Computed values

According to TPSS, D022 TaAl3 (space group I4/mmm) has a cell volume (8 atoms) of 125.6 Å³.
According to r2SCAN+U, iron carbonate (space group C2/c) has a cell volume (Z = 4) of 195.8 Å³.
At the DFT (PBEsol) level, the Zr-Os-Ru compound Zr8OsRu (space group P-1) shows a cell volume of 199.9 Å³, a number of formula units Z of 1 and a volume per atom of 19.99 Å³.
According to DFT (r2SCAN), the Ba-In compound BaIn (space group P-1) has a cell volume of 308.2 Å³ and a number of atoms in the cell of 8.
At the optB88-vdW+U level, C7H4NiO2S7 (space group C2/c) shows a cell volume of 1242 Å³ and a number of formula units Z of 4.
According to hybrid DFT (HSE06), calcium rhodium carbide (CaRh2C2) (space group Fddd) has a cell volume of 537.0 Å³ and a number of formula units Z of 8.
At the DFT (PBEsol) level, the Mg-Ir-Pt-Al compound Mg4IrPtAl2 (space group P-6m2) shows a cell volume of 139.8 Å³ and a number of atoms in the cell of 8.
According to r2SCAN+rVV10, Ti3W3Au2 (space group R32) has a cell volume (hexagonal axes) of 383.6 Å³ and a number of atoms in the cell of 24.
At the DFT (r2SCAN) level, palladium platinum germanide (PdPt3Ge4) (space group Pm) shows a cell volume of 131.0 Å³ and a number of formula units Z of 1.
At the MACE-MPA-0 (machine-learned potential) level, C2GeSi4Sn (space group I-4) shows a cell volume of 257.6 Å³ and a number of formula units Z of 2.
At the r2SCAN+D3(BJ)-ATM level, As2Ga3P (space group Imm2) shows a cell volume of 259.6 Å³ and a number of atoms in the cell of 12.
At the r2SCAN+rVV10 level, cesium silver gold sulfide (CsAgAu2S2) (space group Cmcm) shows a cell volume (Z = 4) of 691.4 Å³ and a volume per atom of 28.81 Å³.
According to DFT (PBEsol), Hg4S3Se5Zn4 (space group P1) has a cell volume of 384.8 Å³ and a number of formula units Z of 1.
At the hybrid DFT (HSE06) level, Zr4HfMoN6 (space group C2/m) shows a cell volume (24 atoms) of 319.0 Å³ and a volume per atom of 13.29 Å³.
At the SG4 level, scandium hafnium sulfide (Sc2HfS4) (space group Cmmm) shows a cell volume (14 atoms) of 263.7 Å³.
According to DFT-LDA, lanthanum gold aluminum silicide (La3AuAl3Si2) (space group P-62m) has a cell volume of 193.0 Å³ and a number of atoms in the cell of 9.
At the DFT (r2SCAN) level, Ni5Pd3Si2Ge6 (space group Pm) shows a cell volume (16 atoms) of 225.2 Å³.
At the DFT (PBE) level, the Ca-Eu compound CaEu (space group P-6m2) shows a cell volume of 84.52 Å³, a number of atoms in the cell of 2 and a volume per atom of 42.26 Å³.
At the DFT (r2SCAN) level, barium silver nitride (Ba4Ag2N) (space group P21/m) shows a cell volume of 561.0 Å³ and a number of atoms in the cell of 14.
According to DFT (PBEsol), Sc2SeS (space group P4/mmm) has a cell volume of 73.35 Å³ and a number of atoms in the cell of 4.
At the DFT (PBEsol) level, bismuth scandium aluminum oxide (Bi2ScAlO6) (space group R-3) shows a cell volume (hexagonal axes) of 361.9 Å³, a number of formula units Z of 3 and a volume per atom of 12.06 Å³.
According to rev-vdW-DF2, Ge3Si (space group R3m) has a cell volume (hexagonal axes) of 276.2 Å³, a number of atoms in the cell of 12 and a volume per atom of 23.02 Å³.
According to DFT (r2SCAN), the Mo-Cr compound Mo2Cr3 (space group I4/mmm) has a cell volume (10 atoms) of 131.2 Å³.
At the SevenNet-l3i5 (machine-learned potential) level, BaMnNa2O8P2 (space group P-3m1) shows a cell volume (Z = 1) of 186.5 Å³.